Task: estimate the PET-OMat-S (machine-learned potential) result for Mn2PtNi5 (P4/mmm).
Answer: unit-cell volume 95.46 Å³ and number of atoms in the cell 8

Q: What does MACE-MPA-0 (machine-learned potential) give for CsSe2O6 (Fd-3m)?
A: The unit cell volume is 999.6 Å³ and the number of formula units Z is 8.

Task: estimate the r2SCAN result for Pb4Sn2Sb2O13 (C2221).
Answer: cell volume 1194 Å³ and number of atoms in the cell 84

Q: What does r2SCAN give for Sr3Ga2SnSi (Imm2)?
A: The volume of the unit cell is 405.4 Å³ and the number of formula units Z is 2.

Q: What does HSE06+D3 give for Hg3AsSe4I (P63mc)?
A: The unit cell volume is 493.9 Å³ and the number of atoms in the cell is 18.

Task: estimate the r2SCAN result for Rb3NiO3 (C2/m).
Answer: unit-cell volume (28 atoms) 549.9 Å³

Task: estimate the MACE-MPA-0 (machine-learned potential) result for AuCu3-type LaBi3.
Answer: unit cell volume 126.1 Å³ and number of formula units Z 1

Q: What does MACE-MPA-0 (machine-learned potential) give for Rh6GaSn (Cmmm)?
A: The unit cell volume is 235.9 Å³ and the number of atoms in the cell is 16.

Task: estimate the MACE-MPA-0 (machine-learned potential) result for MnNi4 (C2/m).
Answer: cell volume V 111.0 Å³ and number of atoms in the cell 10

Q: What does r2SCAN+U+rVV10 give for CuZr2O5 (P-1)?
A: The cell volume is 366.7 Å³ and the number of formula units Z is 4.

Q: What does HSE06+D3 give for CuBe2AlTe4 (I-42m)?
A: The conventional cell volume is 379.7 Å³ and the number of formula units Z is 2.

Q: What does r2SCAN give for Nd2Ni2Cd (P4/mbm)?
A: The volume of the unit cell is 213.5 Å³ and the number of atoms in the cell is 10.

Task: estimate the r2SCAN result for Ti3TaC2 (R-3m).
Answer: volume of the unit cell (hexagonal axes) 481.3 Å³ and number of formula units Z 6

Q: What does r2SCAN+rVV10 give for Tl3Cd2AsI4 (P-4m2)?
A: The cell volume is 357.0 Å³ and the number of formula units Z is 1.

Task: estimate the r2SCAN result for Li2AgP (P63/mmc).
Answer: conventional cell volume 124.5 Å³ and number of formula units Z 2

Q: What does PBEsol give for WMo2N3 (P-6m2)?
A: The unit cell volume (Z = 2) is 118.3 Å³.

Task: estimate the r2SCAN result for Ir2SiS3 (P21).
Answer: cell volume 185.4 Å³ and number of atoms in the cell 12

Q: What does LDA give for LaZnSi3 (I-4m2)?
A: The conventional cell volume (Z = 2) is 181.8 Å³.

Q: What does r2SCAN+SOC give for AlMo (C2/m)?
A: The conventional cell volume (12 atoms) is 182.5 Å³.

Q: What does SevenNet-0 (machine-learned potential) give for Sr4In3AuN4 (I4mm)?
A: The cell volume (Z = 2) is 491.8 Å³.

Task: estimate the r2SCAN+rVV10 result for NH4K3I4 (I-43m).
Answer: conventional cell volume (24 atoms) 615.8 Å³

Q: What does r2SCAN give for RhPd2H5 (I-4m2)?
A: The conventional cell volume (16 atoms) is 121.4 Å³.

Q: What does PBE give for Ce2Ni5Cu5 (Amm2)?
A: The conventional cell volume is 348.3 Å³ and the number of formula units Z is 2.

Task: estimate the SevenNet-l3i5 (machine-learned potential) result for BaAl4Ge2Si (P4/mmm) (remark: doubtful: it relaxed to a cell whose proportions differ from the given one's by over 8%).
Answer: cell volume V (8 atoms) 180.2 Å³

Q: What does r2SCAN give for SrAgSn (P-6m2)?
A: The unit cell volume is 83.07 Å³ and the number of atoms in the cell is 3.

Task: estimate the r2SCAN result for alpha-ThSi2-type CaSi2.
Answer: volume of the unit cell (Z = 4) 246.0 Å³

Q: What does PBEsol give for Re3OsN (P63mc)?
A: The unit cell volume is 124.7 Å³, the number of atoms in the cell is 10 and the volume per atom is 12.47 Å³.

Task: estimate the r2SCAN result for Hf2AuSb3 (P-4m2).
Answer: volume of the unit cell 136.1 Å³ and number of formula units Z 1

Q: What does r2SCAN give for SnSi3Ge4 (P-4m2)?
A: The volume of the conventional unit cell (8 atoms) is 183.9 Å³.

Task: estimate the r2SCAN result for Sr3O(CO4) (Pnma).
Answer: volume of the unit cell 478.1 Å³ and number of formula units Z 4

Task: estimate the r2SCAN result for PtCuAl (P63/mmc).
Answer: conventional cell volume 82.92 Å³ and number of atoms in the cell 6

Task: estimate the PET-OMAD-S (machine-learned potential) result for BaLiCdGa2 (C2).
Answer: cell volume V 236.7 Å³, number of atoms in the cell 10 and volume per atom 23.67 Å³